Simulation summary

With r2SCAN+U, we obtain for IrTiF5 [R-3] (remark: the magnetic order is undecided) a site magnetic moment (max.) of 1.53 Bohr magnetons, a spontaneous magnetization of 0.08 T and a ferromagnetic stabilization energy relative to the lowest competing magnetic order of 0.0 meV per magnetic atom.
Calculations on GdCsO2 [P63/mmc] with r2SCAN+rVV10 yield a site magnetic moment (max.) of 6.87 Bohr magnetons, a spontaneous magnetization of 0.00 T and a ferromagnetic stabilization energy relative to the lowest competing magnetic order of -4 meV per magnetic atom.
With r²SCAN, we obtain for SnVTiC [P63mc] (remark: the magnetic order is undecided) a site magnetic moment (max.) of 0.47 Bohr magnetons, a spontaneous magnetization of 0.00 T, a Fermi-level spin polarization magnitude of 0.00 % and a ferromagnetic stabilization energy relative to the lowest competing magnetic order of -2 meV per magnetic atom.
Calculations on Ni5Sr6O15 [R32] with r2SCAN+U (remark: the magnetic order is undecided) yield a site magnetic moment (max.) of 1.68 Bohr magnetons, a spontaneous magnetization of 0.07 T and a ferromagnetic stabilization energy relative to the lowest competing magnetic order of -1 meV per magnetic atom.
Calculations on Rh2FeCuO5 [P63/mmc] with r2SCAN+U+rVV10 (remark: the magnetic order is undecided) yield a site magnetic moment (max.) of 3.66 Bohr magnetons and a spontaneous magnetization of 0.00 T.
With r²SCAN, we obtain for Ru2SrSi [P21/m] a site magnetic moment (max.) of 0.83 Bohr magnetons, a spontaneous magnetization of 0.00 T, a Fermi-level spin polarization magnitude of 0.00 % and a ferromagnetic stabilization energy relative to the lowest competing magnetic order of -21 meV per magnetic atom.
With r2SCAN+U, we obtain for Co5CaO10 [P-1] a site magnetic moment (max.) of 1.01 Bohr magnetons, a spontaneous magnetization of 0.00 T and a ferromagnetic stabilization energy relative to the lowest competing magnetic order of -20 meV per magnetic atom.
With r²SCAN, we obtain for LaCmAu2 [P63/mmc] (remark: the magnetic order is undecided) a site magnetic moment (max.) of 6.90 Bohr magnetons, a spontaneous magnetization of 0.00 T, a Fermi-level spin polarization magnitude of 0.00 % and a ferromagnetic stabilization energy relative to the lowest competing magnetic order of -3 meV per magnetic atom.
With r²SCAN, we obtain for CuIrNi6 [Fm-3m] a site magnetic moment (max.) of 0.76 Bohr magnetons, a spontaneous magnetization of 0.64 T, a Fermi-level spin polarization magnitude of 63 % and a ferromagnetic stabilization energy relative to the lowest competing magnetic order of 29 meV per magnetic atom.
With r²SCAN, we obtain for Mo2Th7O16 [I4/mmm] a site magnetic moment (max.) of 0.59 Bohr magnetons, a spontaneous magnetization of 0.00 T and a ferromagnetic stabilization energy relative to the lowest competing magnetic order of -78.5 meV per magnetic atom.
With r2SCAN+rVV10, we obtain for Au2SbO3 [C2/m] (remark: the magnetic order is undecided) a site magnetic moment (max.) of 0.32 Bohr magnetons, a spontaneous magnetization of 0.02 T, a Fermi-level spin polarization magnitude of 52 % and a ferromagnetic stabilization energy relative to the lowest competing magnetic order of 1 meV per magnetic atom.
With HSE, we obtain for VAgCl5 [P-1] (remark: the magnetic order is undecided) a site magnetic moment (max.) of 0.94 Bohr magnetons and a spontaneous magnetization of 0.06 T.
Calculations on Mn5FeCo4 [P4/mmm] with r²SCAN (remark: the magnetic order is undecided) yield a site magnetic moment (max.) of 3.22 Bohr magnetons, a spontaneous magnetization of 1.78 T, a Fermi-level spin polarization magnitude of 65 % and a ferromagnetic stabilization energy relative to the lowest competing magnetic order of -1 meV per magnetic atom.
With r²SCAN, we obtain for Yb2PaN3 [C2/m] (remark: the magnetic order is undecided) a site magnetic moment (max.) of 0.36 Bohr magnetons, a spontaneous magnetization of 0.02 T and a ferromagnetic stabilization energy relative to the lowest competing magnetic order of 0.0 meV per magnetic atom.
With r²SCAN, we obtain for CoV [Fd-3m] a site magnetic moment (max.) of 1.56 Bohr magnetons, a spontaneous magnetization of 0.86 T, a Fermi-level spin polarization magnitude of 3 % and a ferromagnetic stabilization energy relative to the lowest competing magnetic order of 10 meV per magnetic atom.
Calculations on Cr2NiO7 [P21/c] with r2SCAN+U yield a site magnetic moment (max.) of 1.67 Bohr magnetons, a spontaneous magnetization of 0.00 T and a ferromagnetic stabilization energy relative to the lowest competing magnetic order of -1 meV per magnetic atom.
Calculations on Bi2WO7 [Fmm2] with r2SCAN+rVV10 yield a site magnetic moment (max.) of 0.58 Bohr magnetons, a spontaneous magnetization of 0.00 T, a Fermi-level spin polarization magnitude of 0.00 % and a ferromagnetic stabilization energy relative to the lowest competing magnetic order of -7 meV per magnetic atom.
Calculations on YNiCoO4 [Pnma] with r2SCAN+U yield a site magnetic moment (max.) of 1.66 Bohr magnetons, a spontaneous magnetization of 0.33 T and a ferromagnetic stabilization energy relative to the lowest competing magnetic order of 1 meV per magnetic atom.
Calculations on Al2Mn5K3Ge2O18 [P1] with r²SCAN yield a site magnetic moment (max.) of 3.17 Bohr magnetons, a spontaneous magnetization of 0.00 T and a ferromagnetic stabilization energy relative to the lowest competing magnetic order of -21 meV per magnetic atom.
Calculations on LiMg4CoF12 [P21212] with r²SCAN (remark: the magnetic order is undecided) yield a site magnetic moment (max.) of 3.12 Bohr magnetons, a spontaneous magnetization of 0.24 T and a ferromagnetic stabilization energy relative to the lowest competing magnetic order of -0.5 meV per magnetic atom.
With r²SCAN, we obtain for Sc2Tc3Fe [P63/mmc] a site magnetic moment (max.) of 2.69 Bohr magnetons, a spontaneous magnetization of 0.00 T, a Fermi-level spin polarization magnitude of 0.00 % and a ferromagnetic stabilization energy relative to the lowest competing magnetic order of -19 meV per magnetic atom.
With r²SCAN, we obtain for ZnAlCrSe4 [Imma] a site magnetic moment (max.) of 2.90 Bohr magnetons, a spontaneous magnetization of 0.00 T and a ferromagnetic stabilization energy relative to the lowest competing magnetic order of -9 meV per magnetic atom.
Calculations on CaNi2F6 [P-31m] with r2SCAN+U (remark: the magnetic order is undecided) yield a site magnetic moment (max.) of 1.75 Bohr magnetons, a spontaneous magnetization of 0.41 T and a ferromagnetic stabilization energy relative to the lowest competing magnetic order of 0.0 meV per magnetic atom.
Calculations on VB2O4 [C2/c] with r2SCAN+U+rVV10 yield a site magnetic moment (max.) of 2.17 Bohr magnetons, a spontaneous magnetization of 0.00 T and a ferromagnetic stabilization energy relative to the lowest competing magnetic order of -246 meV per magnetic atom.
Calculations on CrBaN2 [P4/nmm] with r²SCAN (remark: the magnetic order is undecided) yield a site magnetic moment (max.) of 1.64 Bohr magnetons, a spontaneous magnetization of 0.39 T, a Fermi-level spin polarization magnitude of 100 % and a ferromagnetic stabilization energy relative to the lowest competing magnetic order of 0.0 meV per magnetic atom.
With r2SCAN+rVV10, we obtain for SnFeNiMgSe4 [P-4m2] a site magnetic moment (max.) of 3.22 Bohr magnetons, a spontaneous magnetization of 0.02 T, a Fermi-level spin polarization magnitude of 42 % and a ferromagnetic stabilization energy relative to the lowest competing magnetic order of -229 meV per magnetic atom.
With r²SCAN, we obtain for Fe5B3 [I4/mcm] a site magnetic moment (max.) of 2.43 Bohr magnetons, a spontaneous magnetization of 1.89 T, a Fermi-level spin polarization magnitude of 19 % and a ferromagnetic stabilization energy relative to the lowest competing magnetic order of 103 meV per magnetic atom.
Calculations on OsMn3Nb2 [P63/mmc] with r2SCAN+rVV10 yield a site magnetic moment (max.) of 2.67 Bohr magnetons, a spontaneous magnetization of 0.00 T, a Fermi-level spin polarization magnitude of 0.00 % and a ferromagnetic stabilization energy relative to the lowest competing magnetic order of -124 meV per magnetic atom.
Calculations on Na4NpSe5 [I4/m] with r²SCAN (remark: the magnetic order is undecided) yield a site magnetic moment (max.) of 2.15 Bohr magnetons and a spontaneous magnetization of 0.00 T.
Calculations on FeY2S4 [Pbam] with r2SCAN+rVV10 yield a site magnetic moment (max.) of 3.38 Bohr magnetons, a spontaneous magnetization of 0.00 T and a ferromagnetic stabilization energy relative to the lowest competing magnetic order of -15 meV per magnetic atom.
Calculations on Al7NiY8O24 [P-1] with r2SCAN0 (remark: the magnetic order is undecided) yield a site magnetic moment (max.) of 0.95 Bohr magnetons and a spontaneous magnetization of 0.03 T.
With r2SCAN+rVV10, we obtain for RuVO5 [P21/c] a site magnetic moment (max.) of 1.06 Bohr magnetons, a spontaneous magnetization of 0.00 T and a ferromagnetic stabilization energy relative to the lowest competing magnetic order of -187 meV per magnetic atom.